First-principles data

Q: What does r²SCAN give for iron arsenide [P4/nmm]?
A: The unit cell volume (4 atoms) is 84.16 Å³.